When W<sub>3</sub>MoTe<sub>2</sub>Se<sub>6</sub> [P-6m2] is calculated with r2SCAN+rVV10 shifted to the HSE06 gap, the calculated E<sub>onset</sub> − E<sub>g</sub> is 0.60 eV, the direct absorption onset at α = 10 μm⁻¹ is 1.77 eV, the 589 nm absorption coefficient due to k-conserving transitions is 16 per μm and the ideal PCE at 0.5 μm absorber thickness (direct transitions only) is 16.0 %.
We ran r2SCAN+rVV10 shifted to the HSE06 gap on SrY2Te4 [P2/m] and found that its calculated E<sub>onset</sub> − E<sub>g</sub> is 1.19 eV, its direct absorption onset at α = 10 μm⁻¹ is 2.65 eV, its 589 nm absorption coefficient due to k-conserving transitions is 0.11 per μm and its ideal PCE at 0.5 μm absorber thickness (direct transitions only) is 7.2 %.
When Ga<sub>2</sub>SiTe [I-42d] is calculated with r2SCAN+rVV10 shifted to the HSE06 gap, the calculated E<sub>onset</sub> − E<sub>g</sub> is 0.48 eV, the direct absorption onset at α = 10 μm⁻¹ is 2.43 eV, the 589 nm absorption coefficient due to k-conserving transitions is 2.5 per μm and the ideal PCE at 0.5 μm absorber thickness (direct transitions only) is 17.2 %.
We ran r2SCAN+rVV10 shifted to the HSE06 gap on MoSe4Cl [P-1] and found that its calculated E<sub>onset</sub> − E<sub>g</sub> is 0.40 eV, its direct absorption onset at α = 10 μm⁻¹ is 2.51 eV, its 589 nm absorption coefficient due to k-conserving transitions is 0.00 per μm and its ideal PCE at 0.5 μm absorber thickness (direct transitions only) is 14.6 %.
We ran r2SCAN shifted to the HSE06 gap on LiYHf<sub>2</sub>N<sub>4</sub> [Cmcm] and found that its calculated E<sub>onset</sub> − E<sub>g</sub> is 0.87 eV, its direct absorption onset at α = 10 μm⁻¹ is 2.41 eV, its 589 nm absorption coefficient due to k-conserving transitions is 4.6 per μm and its ideal PCE at 0.5 μm absorber thickness (direct transitions only) is 13.1 %.
We ran r2SCAN+U shifted to the HSE06 gap on Ba<sub>3</sub>Cr<sub>2</sub>SbO<sub>9</sub> [Ama2] and found that its calculated E<sub>onset</sub> − E<sub>g</sub> is 0.05 eV, its direct absorption onset at α = 10 μm⁻¹ is 1.17 eV, its 589 nm absorption coefficient due to k-conserving transitions is 1.9 per μm and its ideal PCE at 0.5 μm absorber thickness (direct transitions only) is 28.8 %.
When BiSiSe<sub>3</sub> [R-3] is calculated with r2SCAN shifted to the HSE06 gap + SOC, the calculated E<sub>onset</sub> − E<sub>g</sub> is 0.25 eV, the direct absorption onset at α = 10 μm⁻¹ is 1.84 eV, the 589 nm absorption coefficient due to k-conserving transitions is 19 per μm and the ideal PCE at 0.5 μm absorber thickness (direct transitions only) is 21.1 %.
When Tl2RuOF5 [I4mm] is calculated with r2SCAN shifted to the HSE06 gap, the calculated E<sub>onset</sub> − E<sub>g</sub> is 0.14 eV, the direct absorption onset at α = 10 μm⁻¹ is 3.42 eV, the 589 nm absorption coefficient due to k-conserving transitions is 0.00 per μm and the ideal PCE at 0.5 μm absorber thickness (direct transitions only) is 3.2 %.
When LiNpSe2 [R-3m] is calculated with r2SCAN shifted to the HSE06 gap, the calculated E<sub>onset</sub> − E<sub>g</sub> is 0.45 eV, the direct absorption onset at α = 10 μm⁻¹ is 1.73 eV and the ideal PCE at 0.5 μm absorber thickness (direct transitions only) is 19.9 %.
When Ra<sub>2</sub>CmO<sub>4</sub> [Pbam] is calculated with r2SCAN shifted to the HSE06 gap, the calculated E<sub>onset</sub> − E<sub>g</sub> is 0.15 eV, the direct absorption onset at α = 10 μm⁻¹ is 1.89 eV, the 589 nm absorption coefficient due to k-conserving transitions is 5.4 per μm and the ideal PCE at 0.5 μm absorber thickness (direct transitions only) is 23.9 %.
We ran r2SCAN shifted to the HSE06 gap + SOC on SrPb<sub>2</sub>Se<sub>3</sub> [Immm] and found that its calculated E<sub>onset</sub> − E<sub>g</sub> is 0.08 eV, its direct absorption onset at α = 10 μm⁻¹ is 1.68 eV, its 589 nm absorption coefficient due to k-conserving transitions is 23 per μm and its ideal PCE at 0.5 μm absorber thickness (direct transitions only) is 30.4 %.
We ran r2SCAN+U shifted to the HSE06 gap on Ca<sub>2</sub>CrWO<sub>6</sub> [P-1] and found that its calculated E<sub>onset</sub> − E<sub>g</sub> is 0.73 eV, its direct absorption onset at α = 10 μm⁻¹ is 3.19 eV, its 589 nm absorption coefficient due to k-conserving transitions is 1.2 per μm and its ideal PCE at 0.5 μm absorber thickness (direct transitions only) is 11.5 %.
When Na<sub>2</sub>AgAsS<sub>4</sub> [I-4] is calculated with r2SCAN+rVV10 shifted to the HSE06 gap, the calculated E<sub>onset</sub> − E<sub>g</sub> is 0.31 eV, the direct absorption onset at α = 10 μm⁻¹ is 3.00 eV, the 589 nm absorption coefficient due to k-conserving transitions is 0.00 per μm and the ideal PCE at 0.5 μm absorber thickness (direct transitions only) is 12.7 %.
We ran r2SCAN+rVV10 shifted to the HSE06 gap on SnS2 [R-3m] and found that its calculated E<sub>onset</sub> − E<sub>g</sub> is 0.81 eV, its direct absorption onset at α = 10 μm⁻¹ is 3.70 eV, its 589 nm absorption coefficient due to k-conserving transitions is 0.00 per μm and its ideal PCE at 0.5 μm absorber thickness (direct transitions only) is 7.3 %.
When ZnPdCl6 [P-31c] is calculated with r2SCAN+rVV10 shifted to the HSE06 gap, the calculated E<sub>onset</sub> − E<sub>g</sub> is 0.07 eV, the direct absorption onset at α = 10 μm⁻¹ is 2.89 eV, the 589 nm absorption coefficient due to k-conserving transitions is 0.00 per μm and the ideal PCE at 0.5 μm absorber thickness (direct transitions only) is 8.1 %.
When CsRbAsH [Cm] is calculated with r2SCAN+rVV10 shifted to the HSE06 gap, the calculated E<sub>onset</sub> − E<sub>g</sub> is 0.36 eV, the direct absorption onset at α = 10 μm⁻¹ is 2.81 eV, the 589 nm absorption coefficient due to k-conserving transitions is 2.1 per μm and the ideal PCE at 0.5 μm absorber thickness (direct transitions only) is 18.2 %.
When Li2 Rb2 Se4 U1 [C2/m] is calculated with r2SCAN+rVV10 shifted to the HSE06 gap, the calculated E<sub>onset</sub> − E<sub>g</sub> is 0.13 eV, the direct absorption onset at α = 10 μm⁻¹ is 3.72 eV, the 589 nm absorption coefficient due to k-conserving transitions is 0.00 per μm and the ideal PCE at 0.5 μm absorber thickness (direct transitions only) is 4.1 %.
We ran r2SCAN shifted to the HSE06 gap on LuMnPO [Pmc21] and found that its calculated E<sub>onset</sub> − E<sub>g</sub> is 0.05 eV, its direct absorption onset at α = 10 μm⁻¹ is 2.04 eV, its 589 nm absorption coefficient due to k-conserving transitions is 13 per μm and its ideal PCE at 0.5 μm absorber thickness (direct transitions only) is 8.7 %.
We ran r2SCAN shifted to the HSE06 gap on sternbergite (AgFe<sub>2</sub>S<sub>3</sub>) and found that its calculated E<sub>onset</sub> − E<sub>g</sub> is 0.15 eV, its direct absorption onset at α = 10 μm⁻¹ is 2.55 eV, its 589 nm absorption coefficient due to k-conserving transitions is 0.00 per μm and its ideal PCE at 0.5 μm absorber thickness (direct transitions only) is 14.4 %.
When Bi<sub>2</sub>ZnPdO<sub>6</sub> [R3] is calculated with r2SCAN shifted to the HSE06 gap, the calculated E<sub>onset</sub> − E<sub>g</sub> is 0.19 eV, the direct absorption onset at α = 10 μm⁻¹ is 2.46 eV, the 589 nm absorption coefficient due to k-conserving transitions is 1.8 per μm and the ideal PCE at 0.5 μm absorber thickness (direct transitions only) is 20.2 %.
We ran r2SCAN+U shifted to the HSE06 gap on SrV<sub>4</sub>O<sub>10</sub> [P-1] and found that its calculated E<sub>onset</sub> − E<sub>g</sub> is 0.02 eV, its direct absorption onset at α = 10 μm⁻¹ is 2.56 eV, its 589 nm absorption coefficient due to k-conserving transitions is 0.00 per μm and its ideal PCE at 0.5 μm absorber thickness (direct transitions only) is 11.8 %.
We ran r2SCAN+rVV10 shifted to the HSE06 gap on Ca<sub>5</sub>Sb<sub>4</sub> [Cmce] and found that its calculated E<sub>onset</sub> − E<sub>g</sub> is 0.52 eV, its direct absorption onset at α = 10 μm⁻¹ is 2.21 eV, its 589 nm absorption coefficient due to k-conserving transitions is 6.4 per μm and its ideal PCE at 0.5 μm absorber thickness (direct transitions only) is 3.6 %.
When NaTlIn<sub>2</sub>I<sub>4</sub> [P2/m] is calculated with r2SCAN+rVV10 shifted to the HSE06 gap, the calculated E<sub>onset</sub> − E<sub>g</sub> is 0.23 eV, the direct absorption onset at α = 10 μm⁻¹ is 3.01 eV, the 589 nm absorption coefficient due to k-conserving transitions is 0.90 per μm and the ideal PCE at 0.5 μm absorber thickness (direct transitions only) is 18.1 %.
We ran r2SCAN+rVV10 shifted to the HSE06 gap on In<sub>2</sub>SBr [C2/m] and found that its calculated E<sub>onset</sub> − E<sub>g</sub> is 0.15 eV, its direct absorption onset at α = 10 μm⁻¹ is 2.64 eV, its 589 nm absorption coefficient due to k-conserving transitions is 4.4 per μm and its ideal PCE at 0.5 μm absorber thickness (direct transitions only) is 21.6 %.